r2SCAN meta-GGA gives VCoSi (F-43m) a volume of the conventional unit cell (12 atoms) of 155.9 Å³.

GGA-PBEsol gives Na2NiO2 (Cmc2_1) a volume of the conventional unit cell of 234.4 Å³ and a number of atoms in the cell of 20.

r2SCAN+U gives ScMo3O7(OH) (P63mc) a volume of the conventional unit cell of 289.4 Å³ and a number of formula units Z of 2.

MACE-MPA-0 (machine-learned potential) gives Tl2CdGeO4 (I-4) a volume of the conventional unit cell (Z = 2) of 297.9 Å³.

r2SCAN meta-GGA gives Mn5Fe4As2Se5 (C2/m) a volume of the conventional unit cell (32 atoms) of 569.9 Å³.

r2SCAN+rVV10 predicts that SrZr(BO3)2 (R-3) has a volume of the conventional unit cell (hexagonal axes) of 363.3 Å³, a number of atoms in the cell of 30 and a volume per atom of 12.11 Å³.

r2SCAN meta-GGA predicts that ordered ScTe0.25Se0.75 (Pmmm) has a volume of the conventional unit cell (8 atoms) of 173.6 Å³.

PW91 predicts that Cs3Rb (Fm-3m) has a volume of the conventional unit cell (16 atoms) of 1295 Å³.

r2SCAN+rVV10 gives Al10Si2O19 (Pm) a volume of the conventional unit cell (Z = 1) of 343.5 Å³.

r2SCAN meta-GGA predicts that PuGa2 (P6/mmm) has a volume of the conventional unit cell (Z = 1) of 60.27 Å³ and a volume per atom of 20.09 Å³.

r2SCAN meta-GGA gives MgBeW2N4 (R3m) a volume of the conventional unit cell (hexagonal axes) of 223.9 Å³ and a number of atoms in the cell of 24.

r2SCAN meta-GGA gives Sc2Pt4Al3 (Cmce) a volume of the conventional unit cell (36 atoms) of 594.4 Å³ and a volume per atom of 16.51 Å³.

PET-OMat-S (machine-learned potential) gives zinc-blende GaAs (F-43m) a volume of the conventional unit cell (Z = 4) of 190.6 Å³ and a volume per atom of 23.83 Å³.

HSE06 hybrid DFT gives BaZnS2 (P4_2/m) a volume of the conventional unit cell of 256.1 Å³ and a number of atoms in the cell of 8.

r2SCAN meta-GGA gives CoNiCuGe2 (P3m1) a volume of the conventional unit cell (Z = 1) of 65.25 Å³.

PBE+D3(BJ) gives ordered TlGaS0.5Se1.5 (P3m1) a volume of the conventional unit cell (8 atoms) of 214.6 Å³ and a volume per atom of 26.82 Å³.

GGA-PBEsol predicts that SnC3Si8 (Cm) has a volume of the conventional unit cell (Z = 2) of 371.9 Å³.

r2SCANh predicts that ZrTi7Nb8Sb8O48 (P1) has a volume of the conventional unit cell of 888.5 Å³ and a number of formula units Z of 1.

r2SCAN meta-GGA predicts that Ni4TiGeO8 (F-43m) has a volume of the conventional unit cell of 566.2 Å³ and a number of atoms in the cell of 56.

GGA-PBEsol predicts that Cs3ReO4 (I-42m) has a volume of the conventional unit cell (16 atoms) of 371.3 Å³ and a volume per atom of 23.20 Å³.

HSE06 hybrid DFT predicts that chalcopyrite ZnSiSb2 has a volume of the conventional unit cell of 441.3 Å³ and a number of atoms in the cell of 16.

PET-OMat-S+D3(BJ) (machine-learned potential) gives CdGa4Bi4Te (R3m) a volume of the conventional unit cell (hexagonal axes, 30 atoms) of 986.7 Å³ and a volume per atom of 32.89 Å³.

GGA-PBE predicts that strontium hafnate (P4mm) has a volume of the conventional unit cell of 71.92 Å³ and a number of formula units Z of 1.

PET-OMAD-S (machine-learned potential) gives InBiS2 (R3m) a volume of the conventional unit cell (hexagonal axes, 12 atoms) of 305.2 Å³.